Crystal, Symmetry, Method, Result
tetragonal Cu1 Ga1 Si1 Ti1, P4/nmm, r2SCAN meta-GGA, Ti 3d PDOS per atom integrated over occupied states 3.1; centroid of the occupied Ti 3d PDOS (EF = 0) -1.86 eV; Cu 3d PDOS per atom integrated over occupied states 9.7; centroid of the occupied Cu 3d PDOS (EF = 0) -3.85 eV; Ga 4s PDOS per atom integrated over occupied states 1.1; centroid of the occupied Ga 4s PDOS (EF = 0) -6.35 eV
cubic perovskite caesium calcium fluoride, Pm-3m, r2SCAN meta-GGA, Cs 5p PDOS per atom integrated over occupied states 5.9; occupied Cs 5p band centre relative to the VBM -4.29 eV; F 2p PDOS per atom integrated over occupied states 5.8; occupied F 2p band centre relative to the VBM -0.58 eV
Sn2SbAs, R3m, r2SCAN+rVV10, Sn 5s PDOS per atom integrated over occupied states 1.6; centroid of the occupied Sn 5s PDOS (EF = 0) -6.73 eV; Sn 5p PDOS per atom integrated over occupied states 2.2; Sb 5s PDOS per atom integrated over occupied states 1.7; centroid of the occupied Sb 5s PDOS (EF = 0) -9.02 eV; Sb 5p PDOS per atom integrated over occupied states 3.3
tetragonal Ca4 Mg1 Zn1, P4/mmm, r2SCAN meta-GGA, Zn 3d PDOS per atom integrated over occupied states 10; centroid of the occupied Zn 3d PDOS (EF = 0) -7.13 eV